Computed values

SnPbSeTe [Pmc21]; rVV10; lowest zone-centre optic mode frequency (negative when imaginary): 12.06 1/cm
Co6Fe5Si [Immm]; r2SCAN meta-GGA; E_form of the lowest-energy stoichiometric antisite pair: -0.07 eV